First-principles data

- antiperovskite Nd3InN (space group Pm-3m): r2SCAN strongest Raman line efficiency 0 ×10⁻⁹ per cm per sr, total Raman efficiency 0 ×10⁻⁹ per cm per sr